Calculated properties

## Sc2Co3Rh [#194]
r2SCAN meta-GGA results
quadrupole coupling size (Co): 10.9 MHz
highest NQR line (Co): 2.32 MHz
field gradient Vzz (Rh): -5.85 ×10²¹ V/m²
field gradient's asymmetry (Rh): 0.00

## YRh2Zn [P4/mmm]
r2SCAN meta-GGA results
quadrupole coupling size (Zn): 3.69 MHz
highest NQR line (Zn): 1.11 MHz

## K2Pd2Tl [#166]
r2SCAN+rVV10 results
quadrupole coupling size (Pd): 91.0 MHz
highest NQR line (Pd): 27.3 MHz
field gradient Vzz (Tl): 49.8 ×10²¹ V/m²
field gradient's asymmetry (Tl): 0.00

## C11H18N4O5SZn [#2]
r2SCAN+rVV10 results
quadrupole coupling size (S): 4.26 MHz
highest NQR line (S): 2.29 MHz

## TbCo2Ge2 [#139]
r2SCAN meta-GGA results
quadrupole coupling size (Ge): 38.5 MHz
highest NQR line (Ge): 6.41 MHz

## AlB2-type ThAl2
r2SCAN meta-GGA results
quadrupole coupling size (Al): 0.584 MHz
highest NQR line (Al): 0.175 MHz

## TiRuC [#189]
r2SCAN meta-GGA results
quadrupole coupling size (Ru): 37.5 MHz
highest NQR line (Ru): 11.2 MHz

## Sr2Sc4As3O2 [#139]
r2SCAN meta-GGA results
quadrupole coupling size (Sc): 23.8 MHz
highest NQR line (Sc): 4.86 MHz
field gradient Vzz (O): -0.39 ×10²¹ V/m²
field gradient's asymmetry (O): 0.00
quadrupole coupling size (O): 0.243 MHz
highest NQR line (O): 0.073 MHz